DFT results

r2SCAN+rVV10 predicts that the monoclinic O6 Sb2 U1(101) surface (C2/m) (terminated by O (out of SbO2), with O, SbO (out of SbO2) and U beneath) has a γ_surf of 0.65 J/m2.
DFT-r2SCAN predicts that the (130) surface of Zr21S8 (I4/m) has a γ_surf of 1.62 J/m2.